First-principles data

Q: What does r2SCAN+rVV10 give for trigonal lithium hexafluorohafnate (P-31m)?
A: The net magnetic moment is 0.00 μB per formula unit.

Q: What does PBE+U give for Cs3CuMnO4 (Cmcm) (remark: another spin order may be lower)?
A: The net magnetic moment is 4.00 μB per formula unit.

Task: estimate the r2SCAN meta-GGA result for tetragonal Y2MgFe (P4/mmm).
Answer: net magnetic moment 1.85 μB per formula unit

Q: What does r2SCAN+rVV10 give for trigonal Sr2MgCl6 (P-3)?
A: The net magnetic moment is 0.00 μB per formula unit.

Q: What does DFT (PBE) give for cubic Lu2Ni6B (Fm-3m)?
A: The net magnetic moment is 0.00 μB per formula unit.

Q: What does r2SCAN meta-GGA give for orthorhombic Ga2SiO5 (Pnnm)?
A: The net magnetic moment is 0.00 μB per formula unit.

Q: What does r2SCAN+rVV10 give for A15 triniobium aluminide?
A: The net magnetic moment is 0.00 μB per formula unit.

Task: estimate the r2SCAN+U result for monoclinic Ni3Al2F15 (Cm) (remark: the magnetic order is undecided).
Answer: net magnetic moment 1.0 μB per formula unit

Q: What does optB86b-vdW give for orthorhombic Cs3PdBr (Cmcm)?
A: The net magnetic moment is 0.00 μB per formula unit.

Q: What does r2SCAN meta-GGA give for Ba2MoN2 (P4/nmm)?
A: The net magnetic moment is 0.00 μB per formula unit.

Q: What does DFT (PBE) give for orthorhombic Ta2CoSi2 (Immm)?
A: The net magnetic moment is 0.00 μB per formula unit.

Q: What does r2SCAN meta-GGA give for monoclinic MnCo4Pb6 (Cm)?
A: The net magnetic moment is 9.7 μB per formula unit.

Task: estimate the optPBE-vdW result for monoclinic CrMnSe4 (P2/m).
Answer: net magnetic moment 5.18 μB per formula unit

Q: What does r2SCAN+rVV10 give for ScSbO3 (R-3)?
A: The net magnetic moment is 0.00 μB per formula unit.

Q: What does r2SCAN meta-GGA give for arsenolite (As4O6) (Fd-3m)?
A: The net magnetic moment is 0.00 μB per formula unit.

Task: estimate the r2SCAN meta-GGA result for trigonal Pt3Al2Si4 (P-3m1).
Answer: net magnetic moment 0.00 μB per formula unit

Q: What does r2SCAN+U give for bixbyite-type ferric oxide?
A: The net magnetic moment is 0.00 μB per formula unit.

Q: What does r2SCAN meta-GGA give for rhombohedral ScFeO3 (R-3c) (remark: another spin order may be lower)?
A: The net magnetic moment is 5.00 μB per formula unit.

Task: estimate the PBE+D2 result for ZnMnS2 (P3m1) (remark: other calculations of this phase find no net moment).
Answer: net magnetic moment 5.0 μB per formula unit

Q: What does r2SCAN+rVV10 give for monoclinic Ga3SbAs2 (C2)?
A: The net magnetic moment is 0.00 μB per formula unit.

Task: estimate the DFT (PBE) result for tetragonal Ta4WNi2Os (P4mm).
Answer: net magnetic moment 0.00 μB per formula unit

Q: What does revPBE give for AuCu3-type uranium trialuminide (remark: in its own antiferromagnetic order)?
A: The net magnetic moment is 0.00 μB per formula unit.

Q: What does HSE06 hybrid DFT give for rhombohedral LiCaCuSn2Te4 (R3m)?
A: The net magnetic moment is 0.00 μB per formula unit.

Q: What does DFT (PBEsol) give for orthorhombic RuAg (Cmmm) (remark: another spin order may be lower)?
A: The net magnetic moment is 0.56 μB per formula unit.